At the vdW-DF3-opt2 level, a 2D slab of SnGeSb4Se8 (remark: doubtful) shows an ionization potential (IP) of 5.72 eV.